First-principles data

Formula & Symmetry & Functional & Remark & Result \\
\hline
rhombohedral GaBP2 & No. 160 & DFT-PBEsol & - & volume of the unit cell (hexagonal axes, 12 atoms) 187.4 Å³; volume per atom 15.61 Å³ \\
InGa2Te3 & C2/m & r2SCAN+D3(BJ) & - & unit cell volume (24 atoms) 773.6 Å³ \\
LiCl & P63mc & r2SCAN+rVV10 & - & unit cell volume (4 atoms) 80.28 Å³ \\
Sr3HfTa2O9 & Cmmm & DFT-r2SCAN & - & volume of the conventional unit cell 401.4 Å³; number of atoms in the cell 30 \\
monoclinic NaLiCa2SbP & No. 6 & PET-MAD-S 1.6 (machine-learned potential) & - & volume of the unit cell 332.6 Å³; number of formula units Z 2 \\
rhombohedral Zr2MoRh3 & No. 166 & PET-OMat-S (machine-learned potential) & - & unit cell volume (hexagonal axes) 306.3 Å³; number of formula units Z 3 \\
chalcopyrite AgInSe2 & I-42d & DFT-PBEsol & - & volume of the unit cell (Z = 4) 435.7 Å³ \\
tetragonal Pu4CeCo3 & No. 140 & DFT-PBEsol & doubtful & cell volume V 590.8 Å³; number of atoms in the cell 32 \\